First-principles data

[r²SCAN+rVV10] Pb3La4 (I-43d): volume of the unit cell (Z = 4) = 961.0 Å³
[DFT-r2SCAN] Zr4NbHgCdTlB8 (P3m1): volume of the unit cell (Z = 1) = 212.5 Å³, volume per atom = 13.28 Å³
[DFT-r2SCAN] GaHf6As2 (P-62m): volume of the unit cell (9 atoms) = 173.3 Å³
[MACE-MPA-0 (machine-learned potential)] TaCo3Li2O8 (R-3m): volume of the unit cell (hexagonal axes) = 429.7 Å³, number of formula units Z = 3, volume per atom = 10.23 Å³
[DFT-HSE06] KSbSe2 (P-1) (remark: it relaxed far from the starting structure): volume of the unit cell (Z = 4) = 543.2 Å³
[DFT-PBEsol] AgDySe2 (R-3m): volume of the unit cell (hexagonal axes, 12 atoms) = 273.2 Å³
[rVV10] SnBr2I2 (C2/c): volume of the unit cell = 788.7 Å³, number of formula units Z = 4
[DFT-r2SCAN] Ga3Co (Cmcm): volume of the unit cell = 227.7 Å³, number of atoms in the cell = 16
[DFT-r2SCAN] Al2Ir3Mn (P-3m1): volume of the unit cell (Z = 1) = 82.21 Å³, volume per atom = 13.70 Å³
[DFT-r2SCAN] Ni3PtSi4 (Pm): volume of the unit cell (Z = 1) = 101.8 Å³
[r²SCAN+rVV10] NbCO4 (P21/c): volume of the unit cell = 329.3 Å³, number of formula units Z = 4
[HSE06+D3] Al2Mg3O3N2 (R3m): volume of the unit cell (hexagonal axes, 30 atoms) = 287.1 Å³
[DFT-r2SCAN] TiNpRbO5 (C2/c): volume of the unit cell (Z = 4) = 540.8 Å³
[DFT-r2SCAN] BeMg2O3 (Cmc21): volume of the unit cell = 211.0 Å³, number of atoms in the cell = 24, volume per atom = 8.790 Å³
[DFT-r2SCAN] paracostibite CoSbS: volume of the unit cell (24 atoms) = 403.7 Å³
[PET-MAD-S 1.6 (machine-learned potential)] V2TiZr3Ge4 (Amm2): volume of the unit cell = 343.3 Å³, number of formula units Z = 2
[DFT (LDA)] Y2CsH7 (Cmmm): volume of the unit cell (Z = 2) = 316.1 Å³
[DFT-PBEsol] Ba8Sb4OH2 (I4/mmm): volume of the unit cell (Z = 2) = 985.5 Å³, volume per atom = 32.85 Å³
[DFT-PBE] hcp Y (P63/mmc): volume of the unit cell = 65.78 Å³, number of atoms in the cell = 2
[DFT-HSE06] Rh4Nb4As3P (Pm): volume of the unit cell = 178.5 Å³, number of formula units Z = 1
[MACE-MPA-0 (machine-learned potential)] ScRbOSe (Pmm2) (remark: doubtful: it relaxed to a cell whose proportions differ from the given one's by over 8%): volume of the unit cell (4 atoms) = 109.3 Å³, volume per atom = 27.33 Å³
[PBE+D3] V4Ba2Te3O18 (C2/c): volume of the unit cell = 1635 Å³, number of atoms in the cell = 108
[DFT-PBEsol] YInO2 (Cccm): volume of the unit cell = 230.4 Å³, number of formula units Z = 4
[r²SCAN+rVV10] MgAg2SrCl6 (R3): volume of the unit cell (hexagonal axes) = 735.3 Å³, number of atoms in the cell = 30, volume per atom = 24.51 Å³